First-principles data

Formula, Symmetry, Theory, Result
LaY4Cu5, #123, r²SCAN, bulk modulus B0 71 GPa
Ag5AsS5, #12, r²SCAN, elastic stiffness constant C11 71.6 GPa; elastic stiffness constant C12 36.7 GPa; elastic stiffness constant C13 36.7 GPa; elastic stiffness constant C22 149 GPa; elastic stiffness constant C23 40.8 GPa; elastic stiffness constant C33 92.3 GPa